VMo2C2 (space group R-3m) by SevenNet-l3i5 (machine-learned potential) → compression modulus 266 GPa
Y3BiS4Se2 (space group Pm) by HSE06+D3(BJ) → compression modulus 42 GPa
NbSe3 (space group P2_1/m) by rVV10, Reuss's bound, as under hydrostatic pressure → compression modulus 42 GPa
Ag3Zn3Al2 (space group C2/m) by DFT (r2SCAN) → compression modulus 92 GPa
La2BiTe (space group I4_1/amd) by r2SCAN+rVV10 → compression modulus 57 GPa
YBiTe3 (space group P2_1/m) by r2SCAN+rVV10 → compression modulus 28 GPa
Hf4O (space group Pm-3m) by DFT (PBEsol) → compression modulus 150 GPa
SrAu2Ga5 (space group C2/m) by DFT (r2SCAN) → compression modulus 69 GPa
V3CAs (space group Cmcm) by DFT (r2SCAN) → compression modulus 201 GPa
Zr3In (space group P4/mmm) by r2SCAN+rVV10 → compression modulus 99 GPa
ScGa2 (space group Cmmm) by DFT (r2SCAN) → compression modulus 82 GPa
CuS2O5 (space group C2/c) by r2SCAN+rVV10 → compression modulus 23 GPa
SnOF2 (space group C2/c) by r2SCAN+rVV10 → compression modulus 51 GPa
Fe3InCd2 (space group P4/mmm) by DFT (PBEsol) → compression modulus 115 GPa
NiAl2O4 (space group Imma) by r2SCAN+U → compression modulus 208 GPa
AlTi3N2 MAX phase by DFT (r2SCAN) → compression modulus 194 GPa
Ca3Ta4N8 (space group R-3m) by DFT (r2SCAN) → compression modulus 191 GPa
EuCo2Al9 (space group P6/mmm) by DFT (r2SCAN) → compression modulus 92 GPa
YNiRu2C (space group P4/mmm) by DFT (r2SCAN) → compression modulus 208 GPa
Ti6AgSn (space group P-6m2) by DFT (r2SCAN) → compression modulus 110 GPa
Sr2RuGa6 (space group P-3m1) by DFT (r2SCAN) → compression modulus 58 GPa
AgScS2 (space group C2/m) by DFT (r2SCAN) → compression modulus 62 GPa
Zn2NiSbO6 (space group P2_1/m) by r2SCAN+U → compression modulus 177 GPa
BaRh12B6 (space group R-3m) by DFT (r2SCAN) → compression modulus 215 GPa
Mn3ZnB4 (space group Pmmm) by DFT (r2SCAN) → compression modulus 157 GPa
Cu2MgSiTe4 (space group I-42m) by PET-OMat-S (machine-learned potential) → compression modulus 48 GPa
Bi2(SO4)3 (space group C2/c) by DFT (r2SCAN) → compression modulus 40 GPa
AgIrS2 (space group R-3m) by DFT (r2SCAN) → compression modulus 109 GPa
HgInBr4 (space group P-1) by MACE-MPA-0+D3(BJ) (machine-learned potential) → compression modulus 10 GPa
AgCrF4 (space group P2_1/c) by r2SCAN+U → compression modulus 61 GPa
MnSb4S7 (space group C2/m) by r2SCAN+rVV10 → compression modulus 34 GPa
Ba2NiRhIn6 (space group R-3m) by DFT (r2SCAN) → compression modulus 60 GPa